Computed values

Crystal & Symmetry & Functional & Cell volume (Z = 2) [Å³] & Volume per atom [Å³] \\
\hline
barium thorium selenide (Ba$_{3}$ThSe$_{7}$) & Imm2, orthorhombic & optB88-vdW & 700.3 & 31.83 \\